Calculated properties

DFT-PBEsol predicts that Ti2N2O in Cmc21, No. 36 has a mean electron mass of 0.92 electron masses.
DFT-PBEsol predicts that K6Au2IBr3 in C2, No. 5 (remark: doubtful) has a hole mass (harmonic mean over directions) of 3.311 m_e.